Computed values

compound  symmetry  functional  remark  result
ZrNi2P2  P-3m1  GGA-PBEsol  -  unit cell volume 70.24 Å³; number of atoms in the cell 5
ZnS2  Pa-3  GGA-PBE  -  unit cell volume (12 atoms) 215.9 Å³
Co2RhTe4  Fd-3m  r²SCAN  -  unit-cell volume (Z = 8) 1217 Å³; volume per atom 21.74 Å³
Al6P2AsSb3  P3m1  HSE  -  unit-cell volume (12 atoms) 301.5 Å³
NbSiSb  P4/nmm  PET-MAD-S 1.6 (machine-learned potential)  -  conventional cell volume 109.8 Å³; number of formula units Z 2
TaSeS  R3m  r2SCAN+rVV10  -  unit cell volume (hexagonal axes) 188.0 Å³; number of atoms in the cell 9
CuGaAl2O5  P2_1/m  r²SCAN  -  unit cell volume (Z = 4) 358.9 Å³
rock-salt YBi  Fm-3m  AM05  -  cell volume V (Z = 4) 243.1 Å³
NaAsS2  P2_1/c  OFR2  -  volume of the unit cell 362.6 Å³; number of formula units Z 4
Ca6MgCd3Al2  I4mm  HSE  -  volume of the unit cell 674.7 Å³; number of formula units Z 2
BeAu2GeO4  I-4  GGA-PBEsol  -  unit cell volume 189.8 Å³; number of formula units Z 2
AuGeAs  C2  SevenNet-l3i5 (machine-learned potential)  -  unit-cell volume 272.9 Å³; number of atoms in the cell 12
YRhSi  Pnma  r²SCAN  -  conventional cell volume 215.9 Å³; number of atoms in the cell 12
InGa2NAs2  Cm  GGA-PBEsol  -  cell volume (Z = 2) 237.0 Å³
HfZr4TiN6  P4mm  GGA-PBEsol  -  unit cell volume (12 atoms) 136.6 Å³
Zr2GeTe  P63/mmc  r²SCAN  -  conventional cell volume (8 atoms) 181.7 Å³
TaNbAsP  Imm2  GGA-PBE  -  unit cell volume 134.2 Å³; number of formula units Z 2; volume per atom 16.77 Å³
Ag2NiCl6  C2/m  r²SCAN  -  cell volume V (18 atoms) 388.6 Å³; volume per atom 21.59 Å³
Li6ZnS4  P6_3mc  PET-OMAD-S (machine-learned potential)  -  unit-cell volume 347.2 Å³; number of atoms in the cell 22
Ag2Au3Bi  R32  GGA-PBE  -  unit cell volume (hexagonal axes) 363.1 Å³; number of atoms in the cell 18; volume per atom 20.17 Å³
TaTiC  P3m1  BLYP+SOC  -  cell volume V 41.98 Å³; number of atoms in the cell 3
TaCo  Pm-3m  r²SCAN  not the ground state  unit cell volume (2 atoms) 28.96 Å³
Hf2ZrS3Se3  P31m  HSE06+D3  -  cell volume V 218.7 Å³; number of formula units Z 1
Sc2PdCu  P4/mmm  PET-OMAD-S (machine-learned potential)  -  volume of the conventional unit cell (Z = 1) 67.80 Å³